Hf1 Mn1 N2 (space group P3m1, trigonal) / r²SCAN / cell volume V: 49.04 Å³ / number of atoms in the cell: 4 / volume per atom: 12.26 Å³
cubic spinel CdV2O4 / PBEsol (remark: not the ground state) / cell volume V (56 atoms): 641.3 Å³
Hf1 Sc2 (space group Cm, monoclinic) / r²SCAN / cell volume V: 284.6 Å³ / number of formula units Z: 4
As2 Ga3 In1 P2 (space group P3m1, trigonal) / LDA / cell volume V: 177.6 Å³ / number of formula units Z: 1
Hf5 Se8 Zr1 (space group P1, triclinic) / r²SCAN / cell volume V: 307.7 Å³ / number of formula units Z: 1
Ag2 O3 Pd1 (space group Imma, orthorhombic) / r²SCAN / cell volume V: 404.9 Å³ / number of formula units Z: 4
La4 Mg1 Si4 (space group Pnma, orthorhombic) / r²SCAN / cell volume V: 936.7 Å³ / number of atoms in the cell: 36
Cu2 Ge1 Hg1 S2 Se2 (space group Fmm2, orthorhombic) / PET-MAD-S 1.6+D3(BJ) (machine-learned potential) / cell volume V: 676.5 Å³ / number of atoms in the cell: 32
O3 Ru2 (space group Immm, orthorhombic) / r²SCAN / cell volume V: 110.6 Å³ / number of atoms in the cell: 10 / volume per atom: 11.06 Å³
Ba5Mg (space group P4/mmm) / PBEsol / cell volume V: 313.0 Å³ / number of formula units Z: 1
Al5 Ga2 P7 (space group R3m, rhombohedral) / r²SCAN / cell volume V (hexagonal axes): 859.9 Å³ / number of atoms in the cell: 42
In1 Lu1 Pt2 Sc1 (space group P42/mnm, tetragonal) / r²SCAN / cell volume V: 398.0 Å³ / number of atoms in the cell: 20